Simulation summary

r²SCAN run on barium tetrafluoroborate (C2/m, no. 12) finished: isochoric specific heat at 298 K = 0.616 J/(g K)
r²SCAN+rVV10 run on tetrathallium mercury hexaiodide (P4/mnc, no. 128) finished: isochoric specific heat at 298 K = 0.153 J/(g K)
r²SCAN+rVV10 run on Sr2CaBi2 (P-3m1, no. 164) finished: isochoric specific heat at 298 K = 0.193 J/(g K)
r²SCAN+U run on Na2Li3FeO4 (Pnnm) finished: isochoric specific heat at 298 K = 1.03 J/(g K)
r²SCAN+rVV10 run on silver aluminum selenide (P-4m2, no. 115) finished: isochoric specific heat at 298 K = 0.316 J/(g K)
r²SCAN+rVV10 run on Ag2MgGeSe4 (I-4, no. 82) finished: isochoric specific heat at 298 K = 0.300 J/(g K)
r²SCAN+rVV10 run on Na3DyCl6 (P21/c) finished: isochoric specific heat at 298 K = 0.535 J/(g K)
r²SCAN+U+rVV10 run on K2Ni(CO3)2·4H2O (P21/c, no. 14) finished: isochoric specific heat at 298 K = 0.904 J/(g K)